Computed values

At the r2SCAN level, TaTc6Ga (I4/mmm) shows a net magnetic moment of 0.0 μB per atom.
At the r2SCAN level, Ni5Pd6S2 (I-4m2) (remark: the magnetic order is undecided) shows a net magnetic moment of 0.2 μB per atom.
At the r2SCAN level, OsFeMn$_4$ (No. 65) (remark: the magnetic order is undecided) shows a net magnetic moment of 0.0 μB per atom.
At the HSE06 level, RaSiF$_6$ (No. 166) shows a net magnetic moment of 0.0 μB per atom.
According to HSE06, Zn$_2$CuBa$_2$As$_3$ (No. 194) has a net magnetic moment of 0.0 μB per atom.
At the PBE level, hP12-WB$_2$ shows a net magnetic moment of 0.0 μB per atom.
According to r2SCAN+rVV10, VO (Pmmn) has a net magnetic moment of 0.0 μB per atom.
According to r2SCAN, Ga$_2$NiU (No. 63) has a net magnetic moment of 0.0 μB per atom.
At the r2SCAN+rVV10 level, CdAgPS$_4$ (No. 82) shows a net magnetic moment of 0.0 μB per atom.
According to r2SCAN+rVV10, MoTi$_2$Li$_2$OF$_{14}$ (No. 88) has a net magnetic moment of 0.0 μB per atom.
According to r2SCAN, Nb$_2$K$_3$O$_6$ (No. 139) has a net magnetic moment of 0.0 μB per atom.
At the r2SCAN level, inverse perovskite InLu$_3$N shows a net magnetic moment of 0.0 μB per atom.
At the r2SCAN+rVV10 level, GaCdSbTe (No. 160) shows a net magnetic moment of 0.0 μB per atom.
According to PBE, KCrF3 (I4/mcm) has a net magnetic moment of 0.0 μB per atom.
According to r2SCAN, CdGa2Te2Se2 (C2) has a net magnetic moment of 0.0 μB per atom.
According to rev-vdW-DF2, AsClF4 (Pmmn) has a net magnetic moment of 0.0 μB per atom.